RbCaSb [P4/nmm] by r²SCAN+rVV10 => electron DOS effective mass 1.6 m₀, effective density of states at the conduction band edge at room temperature 5.1e+19 per cm³, ΔE to next CB 0.00 eV, effective mass of holes 3.2 m₀, valence-band density-of-states effective mass 12 m₀, valence-band effective DOS at room temperature 1e+21 per cm³
triclinic C18H18N2O6 [P-1] by r²SCAN+rVV10 => electron DOS effective mass 3.7 m₀, effective density of states at the conduction band edge at room temperature 1.8e+20 per cm³, ΔE to next CB 0.13 eV, effective mass of holes 13 m₀, valence-band density-of-states effective mass 8.5 m₀, valence-band effective DOS at room temperature 6.3e+20 per cm³